Calculated properties

| Crystal | Space group | Method | Remark | Cell volume (10 atoms) [Å³] |
|---|---|---|---|---|
| trigonal Co2 La1 O6 Y1 | P3̄m1, trigonal | GGA-PBEsol | not the ground state | 127.9 |